DFT results

Calculations on Li2BeSnSe4 [I-4] with r2SCAN+D3(BJ) yield an ε∞ (isotropic average) of 5.523, a n∞ (orientational average) of 2.350 and a birefringence Δn (ne − no) of 0.106.

With r²SCAN, we obtain for YAcPuO₆ [P3̄1c] an effective density of states in the valence band at 300 K of 5.3e+20 cm⁻³, an energy separation to the next valence band of the same spin of 0.00 eV and a ΔE to VB top of opposite spin of 1.24 eV.